DFT-r2SCAN predicts that hexagonal Dy-Ni-In compound DyNi4In6 (space group P-6m2) (remark: 4f moments left out) has a total magnetization of 0.00 μB per formula unit.
DFT-PBE gives rhombohedral lithium tin trichloride (space group R-3) a magnetic moment of 0.00 μB/formula unit.
r2SCAN+rVV10 gives K3PS4 (space group Pnma) a total magnetization per formula unit of 0.00 μB.
DFT-r2SCAN predicts that CaNiAs (space group P-6m2) has a total spin moment per formula unit of 0.00 μB.
DFT-r2SCAN gives tetragonal AgZn2BO4 (space group I-4) a net magnetic moment of 0.00 μB per formula unit.
DFT-PBEsol gives ZrBeGa (space group P-6m2) a total spin moment per formula unit of 0.00 μB.
LDA+U predicts that Ba3CoN2O (space group P4/mmm) (remark: other calculations of this phase find no net moment) has a total spin moment of 2.94 μB/formula unit.
r2SCAN+U predicts that cubic La4Ti4O12NF (space group F-43m) has a magnetic moment of 0.00 μB per formula unit.
r2SCAN+U gives orthorhombic BaCeF6 (barium cerium fluoride) (space group Cmme) a magnetic moment of 0.00 μB/formula unit.
DFT-PBEsol gives orthorhombic Co-Ni-Cu compound CoNi3Cu4 (space group Cmm2) (remark: another spin order may be lower) a net magnetic moment of 2.59 μB per formula unit.
DFT-r2SCAN predicts that orthorhombic Cs-Zn-Tl compound CsZnTl4 (space group Immm) has a total magnetic moment of 0.00 μB/formula unit.
DFT-r2SCAN gives Fe3Ni3P2 (space group C2) a total magnetic moment of 0.00 μB per formula unit.
r2SCAN+U predicts that monoclinic Na3FePtO5 (sodium iron platinum oxide) (space group C2/m) (remark: the magnetic order is undecided) has a total magnetization of 5.0 μB per formula unit.
DFT-r2SCAN gives triclinic Li2Sc2Ti3RuO12 (space group P1) (remark: another spin order may be lower) a total magnetic moment of 2.0 μB/formula unit.
DFT-HSE06 gives CuHgInTe3 (space group P2221) a net magnetic moment of 0.00 μB/formula unit.
DFT-r2SCAN gives tetragonal Y2MgC2 (yttrium magnesium carbide) (space group I4/mmm) (remark: the magnetic order is undecided) a magnetic moment of 0.47 μB per formula unit.
r2SCANh gives TaBO4 (space group I41/amd) a total spin moment per formula unit of 0.00 μB.
r2SCAN+U predicts that NiAl2O5 (space group P21/m) has a total magnetization per formula unit of 0.00 μB.
DFT-r2SCAN predicts that tetragonal Li2LaGe2 (lithium lanthanum germanide) (space group I4/mmm) has a magnetic moment of 0.00 μB per formula unit.
rev-vdW-DF2+U gives hexagonal cesium copper trichloride (space group P63/mmc) a magnetic moment of 1.0 μB per formula unit.
DFT-r2SCAN gives hexagonal SrAlSi (strontium aluminum silicide) (space group P-6m2) a net moment of 0.00 μB/formula unit.
DFT-r2SCAN predicts that GdPt2In (space group P63/mmc) (remark: the magnetic order is undecided) has a magnetic moment of 7.21 μB/formula unit.
r2SCAN+rVV10 predicts that tetragonal Be5PoTe4 (space group I-4) has a total magnetization per formula unit of 0.00 μB.
r2SCAN+U predicts that rhombohedral CrWO3 (chromium tungsten oxide) (space group R-3) has a magnetic moment per formula unit of 0.00 μB.